Simulation summary

Calculations on an oxygen vacancy in Sc₄Sr₃O₉ in #146 (9b site (0.01, 0.57, 0.03), under growth conditions most favorable to the defect) with r2SCAN with HSE06 band edges (remark: The perfect crystal gains by a distortion that a defect or a carrier set off in another calculation, so it is probably unstable at 0 K, and these numbers are for the undistorted form) yield a defect formation energy at mid-gap of -2.05 eV.
Calculations on Ca2Sb2O7 in Fd-3m with r2SCAN with spin–orbit coupling (remark: The undoped crystal's own electrons and holes change the coefficient by 10 μV/K or more up to 10¹⁹ per cm³ at 600 K and up to 10²⁰ at 900 K, and the second set's often at heavier doping and lower temperature too. Those values, of which some even have their sign reversed, hang on the gap, and on giving electrons and holes the same relaxation time. r2SCAN usually makes a gap too narrow. HSE06 gives these bands a gap of 1.44 eV) yield an intrinsic carrier conc. (T = 600 K) of 5.3e+17 cm^-3 and an intrinsic carrier conc. (T = 900 K) of 6e+18 cm^-3.